* ZnCuP₂O₇ (P1̄): r²SCAN shifted to the HSE06 gap refractive index in the long-wavelength limit 1.72, ε∞ 2.95, n(589 nm) 1.74, zero-frequency electronic birefringence Δn(0) 0.117, refractive-index anisotropy at 589 nm 0.136, V-number 40
* ReKRb₂O₄ (I4̄): r²SCAN shifted to the HSE06 gap refractive index in the long-wavelength limit 1.84, ε∞ 3.37, n(589 nm) 1.89, zero-frequency electronic birefringence Δn(0) 0.098, refractive-index anisotropy at 589 nm 0.102, V-number 20
* GdBaLiO₃ (Cmcm): r²SCAN shifted to the HSE06 gap refractive index in the long-wavelength limit 1.92, ε∞ 3.70, n(589 nm) 1.96, zero-frequency electronic birefringence Δn(0) 0.049, refractive-index anisotropy at 589 nm 0.054, V-number 38
* CaMn₃C₄O₁₂ (R32): r²SCAN+U shifted to the HSE06 gap refractive index in the long-wavelength limit 1.71, ε∞ 2.92, n(589 nm) 1.73, zero-frequency electronic birefringence Δn(0) 0.189, refractive-index anisotropy at 589 nm 0.202, V-number 49
* cubic PbRbF₃: r²SCAN shifted to the HSE06 gap refractive index in the long-wavelength limit 1.65, ε∞ 2.73, n(589 nm) 1.69, V-number 22, direct optical absorption onset E_onset at 1 μm⁻¹ 3.96 eV, calculated optical absorption onset relative to Eg 0.02 eV
* GdRbSe₂ (R3̄m): r²SCAN+rVV10 shifted to the HSE06 gap refractive index in the long-wavelength limit 2.28, ε∞ 5.21, n(589 nm) 2.44, zero-frequency electronic birefringence Δn(0) 0.118, refractive-index anisotropy at 589 nm 0.171, V-number 9.9
* ZrCu₂S₃ (C2/m): r²SCAN shifted to the HSE06 gap refractive index in the long-wavelength limit 2.93, ε∞ 8.61, n(589 nm) 3.46, zero-frequency electronic birefringence Δn(0) 0.126, refractive-index anisotropy at 589 nm 0.379, direct optical absorption onset E_onset at 1 μm⁻¹ 1.77 eV
* Nd₂LaK₃Te₆ (C2/m): r²SCAN+rVV10 shifted to the HSE06 gap refractive index in the long-wavelength limit 2.49, ε∞ 6.18, n(589 nm) 2.81, zero-frequency electronic birefringence Δn(0) 0.174, refractive-index anisotropy at 589 nm 0.313, direct optical absorption onset E_onset at 1 μm⁻¹ 2.67 eV
* CoCu₂HoRa₂O₇ (Pmmm): r²SCAN+U shifted to the HSE06 gap refractive index in the long-wavelength limit 2.46, ε∞ 6.06, n(589 nm) 3.01, zero-frequency electronic birefringence Δn(0) 0.430, refractive-index anisotropy at 589 nm 0.933, direct optical absorption onset E_onset at 1 μm⁻¹ 2.29 eV
* Bi₄Ag₃Y₃ (I4̄3d): r²SCAN shifted to the HSE06 gap+SOC refractive index in the long-wavelength limit 5.12, ε∞ 26.2, n(589 nm) 4.44, direct optical absorption onset E_onset at 1 μm⁻¹ 0.87 eV, calculated optical absorption onset relative to Eg 0.23 eV, direct optical absorption onset E_onset at 10 μm⁻¹ 1.08 eV
* CoNiTlCl₆ (P312): r²SCAN+U+rVV10 shifted to the HSE06 gap refractive index in the long-wavelength limit 2.04, ε∞ 4.17, n(589 nm) 2.18, zero-frequency electronic birefringence Δn(0) 0.025, refractive-index anisotropy at 589 nm 0.046, direct optical absorption onset E_onset at 1 μm⁻¹ 2.74 eV
* RaH2Cl4 (Fddd): r²SCAN+rVV10 shifted to the HSE06 gap refractive index in the long-wavelength limit 1.67, ε∞ 2.79, n(589 nm) 1.69, zero-frequency electronic birefringence Δn(0) 0.134, refractive-index anisotropy at 589 nm 0.143, V-number 45
* MgBiBaF₇ (P2₁/c): r²SCAN shifted to the HSE06 gap refractive index in the long-wavelength limit 1.61, ε∞ 2.59, n(589 nm) 1.63, zero-frequency electronic birefringence Δn(0) 0.021, refractive-index anisotropy at 589 nm 0.022, V-number 54
* BiMn2O2(PO4) (Pnma): r²SCAN+U shifted to the HSE06 gap refractive index in the long-wavelength limit 1.91, ε∞ 3.66, n(589 nm) 1.95, zero-frequency electronic birefringence Δn(0) 0.065, refractive-index anisotropy at 589 nm 0.075, V-number 32
* MnNaBr₂Cl (Cmcm): r²SCAN+U+rVV10 shifted to the HSE06 gap refractive index in the long-wavelength limit 1.87, ε∞ 3.48, n(589 nm) 1.91, zero-frequency electronic birefringence Δn(0) 0.045, refractive-index anisotropy at 589 nm 0.050, V-number 31
* CuMgRhF6 (P42nm): r²SCAN shifted to the HSE06 gap refractive index in the long-wavelength limit 2.47, ε∞ 6.12, n(589 nm) 0.29, zero-frequency electronic birefringence Δn(0) 0.312, refractive-index anisotropy at 589 nm 0.652, direct optical absorption onset E_onset at 1 μm⁻¹ 1.38 eV
* NpNa₃S₄ (P2/c): r²SCAN shifted to the HSE06 gap refractive index in the long-wavelength limit 2.78, ε∞ 7.71, n(589 nm) 2.60, zero-frequency electronic birefringence Δn(0) 0.848, refractive-index anisotropy at 589 nm 1.472, direct optical absorption onset E_onset at 1 μm⁻¹ 1.21 eV
* Li6CuB4O10 (P1): r²SCAN shifted to the HSE06 gap refractive index in the long-wavelength limit 1.60, ε∞ 2.57, n(589 nm) 1.62, zero-frequency electronic birefringence Δn(0) 0.145, refractive-index anisotropy at 589 nm 0.157, V-number 53
* Na₂KPO₃S (Cm): r²SCAN shifted to the HSE06 gap refractive index in the long-wavelength limit 1.66, ε∞ 2.77, n(589 nm) 1.69, zero-frequency electronic birefringence Δn(0) 0.098, refractive-index anisotropy at 589 nm 0.107, V-number 42
* U₂RaO₇ (I4₁/amd): r²SCAN shifted to the HSE06 gap refractive index in the long-wavelength limit 2.04, ε∞ 4.15, n(589 nm) 2.09, zero-frequency electronic birefringence Δn(0) 0.256, refractive-index anisotropy at 589 nm 0.274, V-number 28
* GdSeAt (Pmmn): r²SCAN+rVV10 shifted to the HSE06 gap refractive index in the long-wavelength limit 2.35, ε∞ 5.51, n(589 nm) 2.52, zero-frequency electronic birefringence Δn(0) 0.109, refractive-index anisotropy at 589 nm 0.150, V-number 9.3
* Tl2Cu2ZrS4 (C2/m): r²SCAN shifted to the HSE06 gap refractive index in the long-wavelength limit 3.06, ε∞ 9.39, n(589 nm) 3.56, zero-frequency electronic birefringence Δn(0) 0.284, refractive-index anisotropy at 589 nm 0.622, direct optical absorption onset E_onset at 1 μm⁻¹ 1.15 eV
* Pb₂TlNaCl₈ (P2/m): r²SCAN+rVV10 shifted to the HSE06 gap refractive index in the long-wavelength limit 1.99, ε∞ 3.98, n(589 nm) 2.12, zero-frequency electronic birefringence Δn(0) 0.032, refractive-index anisotropy at 589 nm 0.081, direct optical absorption onset E_onset at 1 μm⁻¹ 2.53 eV
* BiY₂H₃ (C2/m): r²SCAN shifted to the HSE06 gap refractive index in the long-wavelength limit 3.93, ε∞ 15.4, n(589 nm) 3.71, zero-frequency electronic birefringence Δn(0) 0.402, refractive-index anisotropy at 589 nm 1.309, direct optical absorption onset E_onset at 1 μm⁻¹ 0.65 eV